{"compound": "HfZr₂RuN₂", "space_group": "Amm2, no. 38", "method": "PBEsol", "unit cell volume [Å³]": 171.6, "number of formula units Z": 2, "volume per atom [Å³]": 14.30}
{"compound": "Ni₂Ga₂Al", "space_group": "P-3m1, no. 164", "method": "LDA", "conventional cell volume [Å³]": 65.09, "number of atoms in the cell": 5, "volume per atom [Å³]": 13.02}
{"compound": "Ti₂AgNiAl₂", "space_group": "P-6m2, no. 187", "method": "EAM (force field)", "unit cell volume (6 atoms) [Å³]": 101.3}
{"compound": "Tl₂HgZrCl₆", "space_group": "R3, no. 146", "method": "r²SCAN+rVV10", "unit-cell volume (hexagonal axes) [Å³]": 992.1, "number of formula units Z": 3, "volume per atom [Å³]": 33.07}
{"compound": "TlIrTe₂", "space_group": "P-3m1, no. 164", "method": "SevenNet-0 (machine-learned potential)", "unit-cell volume (4 atoms) [Å³]": 113.9}
{"compound": "wurtzite ZnTe", "space_group": "P6₃mc, no. 186", "method": "bond-order (force field)", "cell volume (Z = 2) [Å³]": 109.6}
{"compound": "RuTa₃O₈", "space_group": "R-3, no. 148", "method": "PBEsol", "unit cell volume (hexagonal axes, 36 atoms) [Å³]": 373.3}
{"compound": "Ca₃WO₆", "space_group": "P2₁/c, no. 14", "method": "BEEF-vdW", "conventional cell volume [Å³]": 266.0, "number of atoms in the cell": 20}
{"compound": "Nb3As", "space_group": "Pm-3n", "method": "optPBE-vdW", "volume of the conventional unit cell (8 atoms) [Å³]": 137.1}
{"compound": "Ba₃Mg₄Sn₄", "space_group": "Immm, no. 71", "method": "r²SCAN", "conventional cell volume (Z = 2) [Å³]": 675.6, "volume per atom [Å³]": 30.71}
{"compound": "MgZnHg₂SeTe₃", "space_group": "Pmm2, no. 25", "method": "PET-OMat-S (machine-learned potential)", "unit cell volume [Å³]": 260.4, "number of formula units Z": 1}
{"compound": "α-SrSiO₃", "space_group": "C2/c, no. 15", "method": "HSE06", "unit cell volume [Å³]": 898.2, "number of atoms in the cell": 60}
{"compound": "PbF2", "space_group": "Fm-3m", "method": "PBE", "volume of the conventional unit cell [Å³]": 215.4, "number of atoms in the cell": 12}
{"compound": "InTaN", "space_group": "P-3", "method": "r²SCAN", "unit cell volume [Å³]": 1166, "number of atoms in the cell": 72}
{"compound": "Y₄InS₃", "space_group": "Pm-3m, no. 221", "method": "r²SCAN", "cell volume (Z = 1) [Å³]": 188.4}
{"compound": "ordered Zn₀.₅Hg₀.₅PbO₃", "space_group": "R3, no. 146", "method": "r²SCAN50", "volume of the conventional unit cell (hexagonal axes) [Å³]": 374.6, "number of atoms in the cell": 30, "volume per atom [Å³]": 12.49}
{"compound": "PaPu₂O₈", "space_group": "P1, no. 1", "method": "r²SCAN", "unit-cell volume [Å³]": 177.1, "number of formula units Z": 1}
{"compound": "Ag₃Zn₈GaAl₄Te₁₆", "space_group": "P-4m2, no. 115", "method": "HSEsol", "conventional cell volume (Z = 1) [Å³]": 945.6, "volume per atom [Å³]": 29.55}
{"compound": "LiHg₂InS₄", "space_group": "Pmn2₁, no. 31", "method": "MACE-MPA-0 (machine-learned potential)", "volume of the unit cell [Å³]": 403.2, "number of formula units Z": 2}
{"compound": "YInO₃", "space_group": "Pnma, no. 62", "method": "HSE06", "unit cell volume (20 atoms) [Å³]": 257.6}
{"compound": "Cs₂TiI₂Br₄", "space_group": "I4/mmm, no. 139", "method": "r²SCAN", "unit cell volume [Å³]": 690.6, "number of atoms in the cell": 18}
{"compound": "half-Heusler YPtSb", "method": "r²SCAN", "conventional cell volume (12 atoms) [Å³]": 285.5}
{"compound": "LaNi₂PC", "space_group": "Cmcm, no. 63", "method": "HSE06", "unit cell volume [Å³]": 280.4, "number of formula units Z": 4}
{"compound": "Ru2Ni3PtAl6", "space_group": "Cm", "method": "r²SCAN", "cell volume V (Z = 2) [Å³]": 304.9}